DFT results

Calculations on KIrAu3C6N6 (space group P312) with PBEsol yield a unit cell volume (Z = 1) of 304.0 Å³.